AlTi3Sn7SbO16 (C2/m) by r²SCAN -> density 5.45 g/cm³, cohesive energy 5.33 eV/atom
amorphous As13Te31Se56 by r2SCAN+rVV10 (remark: a learned potential made the glass) -> density 4.83 g/cm³
Fe2 Te4 Zn1 (I-4) by r2SCAN+rVV10 -> density 5.62 g/cm³, energy above competing phases 116 meV/atom, cohesive energy 3.19 eV/atom
Cu5 Nd4 O11 (C2/m) by r2SCAN+U -> density 6.99 g/cm³, energy above competing phases 36 meV/atom
amorphous Sn5Ge22Sb14Se59 by r2SCAN+rVV10 (remark: a learned potential made the glass) -> density 4.792 g/cm³, Young's modulus 19.551 GPa, mean coordination 2.663, mean bond length 2.519 Å, formation energy -0.204 eV/atom
amorphous As26Ge6In6Se62 by r2SCAN+rVV10 (remark: a learned potential made the glass) -> density 4.552 g/cm³, Young's modulus 16.779 GPa, mean coordination 2.587, mean bond length 2.464 Å, formation energy -0.141 eV/atom
amorphous Hf0.8Al0.15Zr0.05O1.238N0.458 by r2SCAN+rVV10 (remark: a learned potential made the glass) -> density 8.924 g/cm³, Young's modulus 159.192 GPa, mean coordination of the cations 5.907, mean bond length 2.094 Å, formation energy -3.070 eV/atom
Ru1 W1 (P42/mmc) by r²SCAN -> density 15.72 g/cm³, mean distance to the nearest neighbour 2.525 Å, lattice constant a 4.970 Å, lattice constant c 4.873 Å, mean distance from the Ru site to its 14 nearest neighbours 2.866 Å